crystal & symmetry & theory & cell volume (8 atoms) [Å³] \\
\hline
NiMg3O4 & Pm-3m, #221 & r²SCAN & 73.44 \\